Simulation summary

TaP (Pnma) by vdW-DF-cx → volume of the unit cell (Z = 4) 127.2 Å³, volume per atom 15.90 Å³